ScIr2In (space group #123) by DFT-r2SCAN -> unit-cell volume 66.03 Å³, number of formula units Z 1
Sr3P2O (space group #127) by DFT-r2SCAN -> unit-cell volume (12 atoms) 272.9 Å³, volume per atom 22.74 Å³
Ti3FeRu5Si3 (space group #44) by DFT-PBEsol -> unit-cell volume 307.1 Å³, number of formula units Z 2
HfTiMoPd (space group #99) by SCAN -> unit-cell volume 66.23 Å³, number of atoms in the cell 4
Ni2Mn5O12 (space group #10) by r²SCAN+U -> unit-cell volume 204.8 Å³, number of formula units Z 1, volume per atom 10.78 Å³
LiZr2Ge2PS (space group #129) by DFT-r2SCAN -> unit-cell volume (Z = 2) 237.6 Å³
Sc3O4Br (space group #123) by MACE-MPA-0 (machine-learned potential) -> unit-cell volume (Z = 1) 117.0 Å³
KYMo2O8 (space group #60) by r²SCAN+rVV10 -> unit-cell volume (48 atoms) 720.0 Å³
Cs7Fe4As4I5 (space group #123) by DFT-r2SCAN -> unit-cell volume 702.8 Å³, number of atoms in the cell 20
Hg2CdSeS2 (space group Cmc21) by r²SCAN+rVV10 -> unit-cell volume 636.0 Å³, number of atoms in the cell 24
La5ScSb6 (space group #12) by DFT-PBEsol -> unit-cell volume 769.5 Å³, number of atoms in the cell 24
CdCu2 (space group I4/mmm) by DFT-r2SCAN -> unit-cell volume 85.97 Å³, number of atoms in the cell 6, volume per atom 14.33 Å³
FeCoB2 (space group #38) by DFT-PBE -> unit-cell volume 62.97 Å³, number of atoms in the cell 8
InGa2Sb3 (space group #156) by DFT-PBEsol -> unit-cell volume 183.5 Å³, number of atoms in the cell 6
BaIn2Te4 (space group #66) by HSE06+D3 -> unit-cell volume (Z = 4) 990.4 Å³
Pb5Zr2Ti3O15 (space group Pmm2) by DFT-r2SCAN -> unit-cell volume 342.8 Å³, number of atoms in the cell 25, volume per atom 13.71 Å³
Cu3AgBi2O6 (space group #14) by DFT-r2SCAN -> unit-cell volume (Z = 2) 331.0 Å³
Ca3Ag7Al2 (space group #166) by DFT-r2SCAN -> unit-cell volume (hexagonal axes, 36 atoms) 748.1 Å³
Cu2Al3 (space group #164) by EAM (force field) -> unit-cell volume (Z = 1) 79.78 Å³
Rb4AuI2Cl (space group #74) by DFT-HSE06 -> unit-cell volume 1485 Å³, number of atoms in the cell 32
pyrite-type OsS2 by BLYP -> unit-cell volume (12 atoms) 195.0 Å³
Li4GeO4 (space group #63) by DFT-HSE06 -> unit-cell volume (36 atoms) 342.4 Å³
Ba6Cu2AuBi3 (space group #71) by BEEF-vdW -> unit-cell volume 900.9 Å³, number of atoms in the cell 24
Ta3Fe4AlSb2 (space group P3m1) by DFT-r2SCAN -> unit-cell volume (10 atoms) 154.2 Å³